First-principles data

* MoTiO₄F₂ [P1]: r²SCAN+rVV10 cell volume V 101.3 Å³, number of atoms in the cell 8
* CuAgZr [I4mm]: BEEF-vdW cell volume (6 atoms) 106.7 Å³
* Pr-Pd-Pt-Al compound Pr$_3$PdPt$_2$Al$_3$ [#189]: r2SCAN meta-GGA unit-cell volume (9 atoms) 192.5 Å³
* CdPdSr<sub>2</sub> [P4/mmm]: SCAN unit-cell volume 113.7 Å³, number of formula units Z 1
* AlGaY<sub>4</sub>Sb<sub>6</sub> [Pm]: GGA-PBE unit cell volume 364.7 Å³, number of formula units Z 1
* NpAsTe [P4/nmm]: BEEF-vdW unit cell volume (Z = 2) 156.8 Å³
* Pt<sub>3</sub>Fe<sub>26</sub> [I4/mmm]: r2SCAN meta-GGA cell volume (58 atoms) 705.3 Å³
* K3AgAl4O8 [P21]: r²SCAN+rVV10 unit-cell volume (Z = 2) 441.3 Å³, volume per atom 13.79 Å³
* InKCl<sub>3</sub> [R3]: WC unit cell volume (hexagonal axes, 30 atoms) 932.5 Å³
* La4Y8Ni8Cu4Si20SeS3 [Fmm2]: r2SCAN meta-GGA unit cell volume 3312 Å³, number of formula units Z 4
* Al<sub>2</sub>CN [P-3m1]: r2SCAN meta-GGA unit cell volume (Z = 2) 84.96 Å³
* Hg<sub>2</sub>Zn<sub>5</sub>S<sub>6</sub>Se [Imm2]: HSE06 hybrid DFT unit cell volume 615.7 Å³, number of formula units Z 2